Computed values

Na6(PO4)2·H2O(110) [C2/c], top layer half a layer of O, then half a layer of O and H, from the bulk band edges; HSE; valence band maximum below the vacuum level: 7.33 eV
AlPtTa [Cmcm]; r²SCAN; E_form: -0.73 eV/atom
ReGd2O5 [P4/n]; r²SCAN; effective mass of electrons in the (001) plane: 0.94 m_e; electron mass parallel to the c-axis: 2.2 m_e
CuNiY [Pmma], (100) biaxial strain, ε = +1%; LDA; atomic volume: 16.7 Å^3/atom
FeLaSb2 [Pmma]; r²SCAN; La 5d orbital occupancy per atom: 2.2; occupied La 5d band center relative to the Fermi level: -2.81 eV; La 4f orbital occupancy per atom: 0.2; occupied La 4f band center relative to the Fermi level: -1.79 eV; Fe 3d orbital occupancy per atom: 6.7; occupied Fe 3d band center relative to the Fermi level: -3.06 eV
MgSb2O4 [P4_2/mbc], N_O, 8g site at (0.18, 0.68, 0.25); r2SCAN with HSE06 band edges; (0/1-) level relative to the valence band maximum: 1.34 eV; (0/1-) level's depth below the conduction band minimum: 2.08 eV
Pd6ScLa [P4/mmm]; r²SCAN; C11: 194 GPa; C12: 103 GPa; C13: 108 GPa; C33: 192 GPa; C44: 59.0 GPa; C66: 61.3 GPa
Ni2CrSi3 [Pmc2_1]; r²SCAN; C11: 297 GPa; C12: 156 GPa; C13: 170 GPa; C22: 298 GPa; C23: 86.3 GPa; C33: 334 GPa
TiPtCuAu [I-4m2]; r²SCAN; Ti 3d projected DOS at the Fermi level (states/eV per Ti atom): 0.89; Pt 5d projected DOS at the Fermi level (states/eV per Pt atom): 0.21; Cu 3d projected DOS at the Fermi level (states/eV per Cu atom): 0.053; Au 5d projected DOS at the Fermi level (states/eV per Au atom): 0.16
SnMgC2O6 [R-3], V_Sn (q = 0), 40-atom host supercell; HSE; calculated largest energy gap near the Fermi level: 3.532 eV; calculated gap between the highest occupied and lowest unoccupied levels: 3.532 eV
Mg2S2O4 [I4_1/amd]; r2SCAN+rVV10; atomic volume: 16.1 Å^3/atom
Pd3Ta2Se8 [Pbam], Ta_Pd, 4g site at (0.14, 0.28, 0); HSE (remark: further charges may be stable); (2+/1+) level relative to the valence band maximum: 0.01 eV; (2+/1+) level's depth below the conduction band minimum: 1.22 eV; (1+/0) level relative to the valence band maximum: 1.19 eV; (1+/0) level's depth below the conduction band minimum: 0.05 eV
MoCuO2 [R-3m]; r2SCAN+U; density ρ: 6.10 g/cm3; E_compound − E_competing phases: 113 meV/atom
K3Mg2H7 [I4/mmm]; r²SCAN; modulus of rigidity: 22.7 GPa; elastic modulus: 53.8 GPa; Poisson coefficient: 0.18; density ρ: 1.67 g/cm3; bulk modulus under hydrostatic loading: 28.3 GPa; Ranganathan–Ostoja-Starzewski anisotropy index: 0.26
TlScSe2 [R-3m]; r2SCAN+SOC (remark: The undoped crystal's own electrons and holes change the coefficient by 10 μV/K or more up to 10¹⁸ per cm³ at 900 K, and the second set's often at heavier doping and lower temperature too. Those values hang on the gap, and on giving electrons and holes the same relaxation time. r2SCAN usually makes a gap too narrow. HSE06 gives these bands a gap of 0.88 eV); S (undoped, τ ∝ 1/DOS, 600 K): 595 μV/K; S (undoped, τ ∝ 1/DOS, 900 K): 392 μV/K
I4/m Ti5Te4(100) on Pca21 HfO2(110); r2SCAN+rVV10; closest atomic contact across the interface: 1.97 Å; interfacial dipole shift: 1.42 eV
tysonite LaF3 [P-3c1]; r2SCAN shifted to the HSE06 gap; refractive index in the long-wavelength limit: 1.59; electronic contribution to the dielectric constant: 2.51; optical constant n at 589 nm: 1.59; optical birefringence (λ → ∞): 0.002; Δn(589 nm): 0.002; reciprocal dispersive power: 110 [expt.: refractive index 1.592 (single crystal, at 1064 nm, 300 K)]
V5CuK4O15Cl [P4]; r²SCAN; modulus of rigidity: 22.1 GPa; elastic modulus: 56.4 GPa; Poisson coefficient: 0.28; density ρ: 2.91 g/cm3; bulk modulus under hydrostatic loading: 31.5 GPa; Ranganathan–Ostoja-Starzewski anisotropy index: 2.3
AuNb2Ta [P4_2/mmc]; r²SCAN; B_0: 200 GPa
TiAl3-type InPd3 [I4/mmm], (001) biaxial strain, ε = -3%; r²SCAN; mean density of states in a window of roughly ±0.2 eV centred on E_F: 0.486 states/eV per atom; mean Fermi velocity ⟨v_F⟩: 5.922 10⁵ m/s; ΔE vs. the undeformed cell: 11.82 meV/atom; average in-plane normal stress (+ tensile, − compressive): -3.889 GPa
SnScLa [P4/nmm]; r²SCAN; ħω_p (intraband, unscreened): 2.00 eV; smallest eigenvalue of the unscreened plasma frequency tensor: 1.71 eV; ħω of the lowest plasmon: 12.75 eV; solar absorptance at zero transmittance: 55 %; VLT (10 nm film): 26 %; width of the energy range where the principal components of Re ε differ in sign: 0.00 eV
MnNb3O8 [Cm]; r2SCAN+U; E_form: -2.81 eV/atom
BaHfxTi1−xO3 (x = 0.5)/strontium zirconate on SrZrO3(001); a dielectric-dependent hybrid+SOC (remark: this method failed a lab check: barrier for electrons); conduction band lineup (second layer measured from the first layer): 1.253 eV
LaYCr2C3 [Cm]; r²SCAN; C44: 39.3 GPa; C55: 74.0 GPa; C66: 79.8 GPa; C15: -27.4 GPa; C25: 13.1 GPa; C35: 24.4 GPa